According to r2SCAN, La₄AsSe₃ (space group #166) has a unit cell volume (hexagonal axes, 24 atoms) of 689.8 Å³ and a volume per atom of 28.74 Å³.
At the LDA+U level, Cu2TeF6 (space group P-31m) shows a unit cell volume (Z = 1) of 116.5 Å³.
At the HSE12s level, CoWAs₂ (space group #194) shows a unit cell volume (8 atoms) of 116.9 Å³.
At the r2SCAN+U level, K₃Ag₂NiF₉ (space group #164) shows a unit cell volume (Z = 1) of 224.8 Å³.
According to HSE06, TiMo7 (space group P4/mmm) has a unit cell volume of 123.1 Å³ and a number of formula units Z of 1.
At the rev-vdW-DF2 level, TlI (space group #216) shows a unit cell volume (8 atoms) of 479.2 Å³.
At the r2SCAN level, CrRu₅ (space group #189) shows a unit cell volume (6 atoms) of 79.34 Å³.
At the r2SCAN level, HfPt₂ (space group #139) shows a unit cell volume of 102.6 Å³ and a number of atoms in the cell of 6.
At the PET-OMAD-S (machine-learned potential) level, In3GaSb4 (space group P-43m) shows a unit cell volume (8 atoms) of 263.9 Å³ and a volume per atom of 32.99 Å³.
According to PBEsol, HfSnO4 (space group I41/a) has a unit cell volume of 269.6 Å³ and a number of formula units Z of 4.
According to mBEEF, HfZrTiMnAl₃ (space group #156) (remark: doubtful) has a unit cell volume (7 atoms) of 120.9 Å³.
At the vdW-DF-cx level, SbTe₂ (space group #164) shows a unit cell volume (3 atoms) of 93.36 Å³.
At the r2SCAN+rVV10 level, Ti5SnTe2 (space group I4/mcm) shows a unit cell volume of 588.5 Å³ and a number of formula units Z of 4.
According to r2SCAN, Nb₂Co₂GaSb (space group #115) has a unit cell volume of 98.22 Å³ and a number of formula units Z of 1.
According to r2SCAN, CsRb2Ir3Se6 (space group Cm) has a unit cell volume (Z = 2) of 593.4 Å³.
At the r2SCAN+rVV10 level, SbSe₂ (space group #164) shows a unit cell volume of 79.62 Å³ and a number of atoms in the cell of 3.
At the PBE+D3 level, PbBi (space group #187) shows a unit cell volume (2 atoms) of 63.10 Å³ and a volume per atom of 31.55 Å³.
At the PBE+D3(BJ) level, VPt2Se4Te2 (space group P-3m1) shows a unit cell volume (Z = 1) of 194.5 Å³.
At the r2SCAN level, Ba₄LaSn₃O₁₂ (space group #229) shows a unit cell volume of 622.4 Å³, a number of atoms in the cell of 40 and a volume per atom of 15.56 Å³.
At the r2SCAN level, GdLu₅Al₂C₂ (space group #123) shows a unit cell volume (Z = 1) of 215.4 Å³.
According to AM05, LaHf₂Zn (space group #123) has a unit cell volume of 86.69 Å³ and a number of formula units Z of 1.
According to LDA, Sc₂Se₂Te (space group #71) has a unit cell volume of 250.5 Å³ and a number of atoms in the cell of 10.
At the r2SCAN level, CdGeP₂ chalcopyrite shows a unit cell volume of 359.0 Å³ and a number of atoms in the cell of 16.
According to r2SCAN, Cd2MgSSe2 (space group I-4m2) has a unit cell volume (Z = 2) of 321.5 Å³.